* SnSi3Ge4 (P3m1): GFN1-xTB (tight binding) unit cell volume 194.8 Å³, number of formula units Z 1
* orthorhombic Cr2GaGe (Cmcm, No. 63): r²SCAN cell volume V (16 atoms) 244.6 Å³, volume per atom 15.29 Å³
* Au (Fm-3m): revPBE unit-cell volume (4 atoms) 74.51 Å³
* cubic ZrTi3Ni4Ge4 (P-43m, No. 215): GGA-PBEsol unit cell volume 180.9 Å³, number of formula units Z 1
* rhombohedral MgMnAs2 (R3m, No. 160): GGA-PBE volume of the conventional unit cell (hexagonal axes, Z = 3) 291.0 Å³
* TiWMn2 (P4/mmm): r²SCAN cell volume V (4 atoms) 52.12 Å³
* D024 ZrPd3 (P63/mmc): DFT-LDA unit cell volume 244.0 Å³, number of atoms in the cell 16
* tetragonal TiMnPt6 (P4/mmm, No. 123): r²SCAN cell volume (Z = 1) 120.1 Å³
* B2 RuGa: vdW-DF-cx unit cell volume 27.35 Å³, number of formula units Z 1
* Zn6P3BrCl2 (P31m): PET-OMat-S+D3(BJ) (machine-learned potential) conventional cell volume 271.2 Å³, number of atoms in the cell 12
* AlNiCu (P4mm): r²SCAN conventional cell volume 71.42 Å³, number of atoms in the cell 6
* cubic LiPd2Pb (Fm-3m, No. 225): rSCAN unit cell volume 267.3 Å³, number of formula units Z 4
* orthorhombic YMg2GaGe2 (Pmc21, No. 26): r²SCAN volume of the unit cell (Z = 2) 244.0 Å³, volume per atom 20.33 Å³
* tetragonal CdHgZn2Se4 (P-42m, No. 111): MACE-MPA-0+D3(BJ) (machine-learned potential) volume of the conventional unit cell (8 atoms) 206.6 Å³, volume per atom 25.82 Å³
* L12 TaCo3: r²SCAN unit-cell volume 46.67 Å³, number of formula units Z 1, volume per atom 11.67 Å³
* gray selenium (Se): DFT-LDA cell volume (3 atoms) 68.77 Å³
* cubic ZrRh3B (Pm-3m, No. 221): r²SCAN cell volume 69.45 Å³, number of atoms in the cell 5, volume per atom 13.89 Å³
* rhombohedral Hf2Cr3Pt (R-3m, No. 166): HSE volume of the conventional unit cell (hexagonal axes) 271.2 Å³, number of formula units Z 3
* Ta3W2Ru5 (P2/m): PET-OMat-S (machine-learned potential) unit cell volume (10 atoms) 156.4 Å³
* rhombohedral Hf3WC4 (R-3m, No. 166): SevenNet-0 (machine-learned potential) cell volume V (hexagonal axes) 286.9 Å³, number of atoms in the cell 24
* orthorhombic SbPOCl8 (Pnma, No. 62): rev-vdW-DF2 volume of the conventional unit cell (44 atoms) 1165 Å³
* triclinic Mg4SiGe3N8 (P1, No. 1): PET-MAD-S 1.6 (machine-learned potential) volume of the conventional unit cell 183.4 Å³, number of formula units Z 1
* Sb2S5 (P21): r2SCAN+rVV10 unit cell volume (Z = 2) 390.3 Å³
* tetragonal Pd5CdAs (P4/mmm, No. 123): r²SCAN cell volume V 113.0 Å³, number of formula units Z 1